Bi3(TeO6)(BO3) in P63 was studied in PBEsol, where its unit cell volume (28 atoms) equals 389.5 Å³ and its volume per atom equals 13.91 Å³. Within PBEsol, KRbReBr6 in F-43m (remark: not the ground state) is found to have a unit cell volume of 1119 Å³ and a number of formula units Z of 4.